{"compound": "4H-SiC", "space_group": "P63mc", "system": "interstitial H", "method": "r2SCAN with HSE06 band edges", "ε(+/−) − Ev [eV]": 1.82, "Ec − ε(+/−) [eV]": 1.32}
{"compound": "Sr3Au2Bi2", "space_group": "C2/m", "method": "r2SCAN+rVV10", "Sr 4d PDOS at EF (states/eV/Sr atom)": 0.30, "Au 5d PDOS at EF (states/eV/Au atom)": 0.056, "Bi 6s PDOS at EF (states/eV/Bi atom)": 0.029, "Bi 6p PDOS at EF (states/eV/Bi atom)": 0.60}
{"compound": "Fe2Si", "space_group": "P-62m", "method": "r2SCAN meta-GGA", "hyperbolic window width [eV]": 0.00, "average interband dielectric loss factor ε″ over the 800–2500 nm band": 39}
{"compound": "orthorhombic Ti2Sn3O10", "space_group": "Cmm2, no. 35", "method": "r2SCAN meta-GGA", "remark": "without LO-TO splitting", "top zone-centre optical mode [1/cm]": 780}
{"compound": "Ga2Sn2Bi", "space_group": "P4/mbm", "system": "(100) surface, 4.3 Å film", "method": "HSE06 hybrid DFT", "average DOS within approximately ±0.2 eV of the Fermi level [states/eV per atom]": 0.479}
{"compound": "trinickel phosphide (110)/palladium diselenide (001) junction", "method": "r2SCAN+rVV10", "smallest cross-interface atomic separation [angstrom]": 2.24, "interfacial dipole shift [eV]": 0.13}
{"compound": "monoclinic KAgVBr6", "space_group": "C2, no. 5", "method": "r2SCAN+U+rVV10 shifted to the HSE06 gap", "calculated absorption onset relative to the band gap [eV]": 0.17, "lowest photon energy with direct absorption coefficient α_dir ≥ 10 μm⁻¹ [eV]": 1.74, "ideal solar cell efficiency for a 0.5 μm thick absorber with direct absorption only [%]": 26.8}
{"compound": "monoclinic Na3CrNp2N6", "space_group": "C2/m, no. 12", "method": "r2SCAN meta-GGA", "calculated direct gap Eg^dir [eV]": 1.02, "calculated band-gap energy (incl. SOC) [eV]": 0.97}